Simulation summary

Formula & Symmetry & Method & Real permittivity ε′ at 633 nm & Imaginary part of the dielectric function at 633 nm \\
\hline
Fe2GaSi & Pm-3m & r²SCAN & 6.5 & 23 \\
tetragonal MgZr$_{2}$TiN & P4/mmm & r²SCAN & 3.2 & 18 \\